DFT results

Calculations on chromium thiophosphate (space group C2/m) with rev-vdW-DF2 yield a unit cell volume of 477.1 Å³ and a number of atoms in the cell of 24.

With PBE, we obtain for Si2TaTi (space group Immm) a unit cell volume of 122.3 Å³, a number of formula units Z of 2 and a volume per atom of 15.28 Å³.

With r2SCAN, we obtain for C8Si7V (space group P3m1) a unit cell volume (Z = 1) of 167.8 Å³.

Calculations on BaNi4Si4Sr3 (space group I4mm) with BEEF-vdW yield a unit cell volume (24 atoms) of 590.6 Å³ and a volume per atom of 24.61 Å³.

Calculations on sodium selenite (space group P21/c) with r2SCAN+rVV10 yield a unit cell volume of 321.1 Å³ and a number of atoms in the cell of 24.

Calculations on cristobalite-like boron phosphate with PET-OMat-S (machine-learned potential) yield a unit cell volume (Z = 2) of 131.9 Å³ and a volume per atom of 10.99 Å³.

Calculations on defect chalcopyrite ZnGa2Se4 (space group I-4) with revTPSS yield a unit cell volume (Z = 2) of 337.8 Å³ and a volume per atom of 24.13 Å³.

Calculations on bismuth orthoborate (space group R-3) with r2SCAN yield a unit cell volume (hexagonal axes, Z = 18) of 1681 Å³ and a volume per atom of 18.68 Å³.

Calculations on AgSbSn2 (space group R-3m) with PBEsol yield a unit cell volume (hexagonal axes, Z = 3) of 304.0 Å³ and a volume per atom of 25.34 Å³.

Calculations on H2I2Th (space group R-3m) with r2SCAN+rVV10 yield a unit cell volume (hexagonal axes) of 362.1 Å³, a number of formula units Z of 3 and a volume per atom of 24.14 Å³.

Calculations on BaAl (space group R-3m) with r2SCAN+rVV10 yield a unit cell volume (hexagonal axes, 12 atoms) of 501.7 Å³.

With BEEF-vdW, we obtain for CHfZr (space group Pmn21) a unit cell volume (Z = 2) of 100.9 Å³.